First-principles data

## beryllium silicate (Be₂SiO₄) [I-42d, tetragonal], temperature: 300
Boltzmann equation in r2SCAN results
directionally averaged lattice thermal conductivity κL at 300 K from the r2SCAN phonon BTE: 85.21 W/mK
r2SCAN BTE phonon thermal conductivity κph in the direction of poorest heat conduction at 300 K: 84.36 W/mK
ratio of maximum to minimum directional lattice thermal conductivity at 300 K from the Boltzmann transport equation with the r2SCAN functional: 1.02
r2SCAN BTE mode-averaged phonon linewidth normalized by frequency at 300 K: 0.30 %
proportion of κL due to wave-like phonon tunnelling at 300 K (Boltzmann equation, r2SCAN): 1.00 %

## Cd₂SeS [I-42d, tetragonal], temperature: 300
Boltzmann equation in r2SCAN results
directionally averaged lattice thermal conductivity κL at 300 K from the r2SCAN phonon BTE: 7.94 W/mK
r2SCAN BTE phonon thermal conductivity κph in the direction of poorest heat conduction at 300 K: 7.90 W/mK
ratio of maximum to minimum directional lattice thermal conductivity at 300 K from the Boltzmann transport equation with the r2SCAN functional: 1.02
mean relative phonon linewidth at 300 K (r2SCAN): 2.2 %
proportion of κL due to wave-like phonon tunnelling at 300 K (Boltzmann equation, r2SCAN): 1.70 %

## InSbTe [Pnma, orthorhombic], temperature: 300
Boltzmann equation in r2SCAN+rVV10 results
directionally averaged lattice thermal conductivity κL at 300 K from the r2SCAN phonon BTE: 3.09 W/mK
r2SCAN BTE phonon thermal conductivity κph in the direction of poorest heat conduction at 300 K: 0.74 W/mK
ratio of maximum to minimum directional lattice thermal conductivity at 300 K from the Boltzmann transport equation with the r2SCAN functional: 8.17
r2SCAN BTE mode-averaged phonon linewidth normalized by frequency at 300 K: 1.30 %
proportion of κL due to wave-like phonon tunnelling at 300 K (Boltzmann equation, r2SCAN): 1.00 %

## gallium(III) nitride (GaN), temperature: 300
Boltzmann equation in r2SCAN results
directionally averaged lattice thermal conductivity κL at 300 K from the r2SCAN phonon BTE: 230.40 W/mK
lowest directional κL at 300 K (r2SCAN): 229.8 W/mK
ratio of maximum to minimum directional lattice thermal conductivity at 300 K from the Boltzmann transport equation with the r2SCAN functional: 1.01
r2SCAN BTE mode-averaged phonon linewidth normalized by frequency at 300 K: 0.17 %
proportion of κL due to wave-like phonon tunnelling at 300 K (Boltzmann equation, r2SCAN): 0.02 %
experiment: thermal conductivity 2.3 W/(cm K) (wurtzite, 298 K)

## ZnBe₃Se₄ [I-42m, tetragonal], temperature: 300
Boltzmann equation in r2SCAN results
directionally averaged lattice thermal conductivity κL at 300 K from the r2SCAN phonon BTE: 25.81 W/mK
r2SCAN BTE phonon thermal conductivity κph in the direction of poorest heat conduction at 300 K: 25.26 W/mK
ratio of maximum to minimum directional lattice thermal conductivity at 300 K from the Boltzmann transport equation with the r2SCAN functional: 1.03
mean relative phonon linewidth at 300 K (r2SCAN): 0.5 %